First-principles data

r2SCAN meta-GGA run on monoclinic Fe1 Ni2 Pt2 Si2 (No. 12), magnetic moments in a 120° spiral (remark: doubtful) finished: energy relative to the parallel start = 10.04 meV per Fe atom